| formula | symmetry | system | method | remark | result |
|---|---|---|---|---|---|
| O₅SiV₂ | #70 | - | PBEsol+U | - | centre of the most intense infrared absorption band 909 cm-1; integrated intensity of the strongest infrared absorption band 1571 km/mol; infrared intensity sum 7990 km/mol; highest infrared-active longitudinal optical mode frequency 1027 cm-1 |
| Na₂O₅Te₂ | #15 | magnesium on the sodium site, 8f site, fractional coordinates 0.05, 0.02, 0.41 | r2SCAN with HSE06 band edges | - | zero-phonon line energy E_ZPL for capture of a hole by the defect with charge 0 2.91 eV; reorganisation energy λ for hole capture by a centre of charge 0 1.79 eV; mean energy of the phonons coupled to hole capture by a centre of charge 0 43 meV; Huang–Rhys factor (lower bound) for hole capture in the 0 charge state 41.8; classical energy barrier for hole capture by multiphonon emission at charge 0 0.18 eV; PL band maximum ħω_max for radiative capture of a VBM hole in charge state 0 1.12 eV |
| RbSi | #218 | - | r2SCAN | - | calculated electronic band gap 1.70 eV |
| La₃Sn (111) | #221 | - | r2SCAN | on (111), next to La | dissociative adsorption barrier of gas-phase NH₃ (r2SCAN) 0.20 eV; dissociation barrier of adsorbed NH₃ (r2SCAN) 0.89 eV; energy of the NH₃ dissociation transition state with the r2SCAN functional 0.203 eV; E_ads(dissociated NH₃, adjacent fragments, r2SCAN) -2.22 eV |
| ordered Ba₀.₅Ca₀.₅PdGa | #164 | - | r2SCAN | - | 4p-projected electron count per Ga site in the occupied bands 2.4; normalized first moment of the occupied Ga 4p projected density of states about EF -2.12 eV |
| BaGaSb | #156 | 600 K | r2SCAN+rVV10 | - | frequency at which the normalised accumulated lattice thermal conductivity reaches 50% 53 cm-1; frequency at which the normalised accumulated lattice thermal conductivity reaches 90% 89 cm-1 |
| BiCaS₄Si | #126 | - | r2SCAN | - | calculated smallest direct gap 2.64 eV |
| H₃HfMn₃SiTi | #160 | double counting: fixed, bands: r2scan, kelvin: 600 | r2SCAN+DMFT at 600 K with a fixed double counting, paramagnetic | - | paramagnetic DMFT band gap 0.0 eV; largest persistent on-site moment along one axis in the paramagnetic DMFT solution 0.84 μ_B; largest instantaneous local magnetic moment along one axis from DMFT 2.07 μ_B |